Computed values

ZrPtAl (P-62m, #189)
functional: DFT-r2SCAN
unit cell volume (Z = 3): 159.4 Å³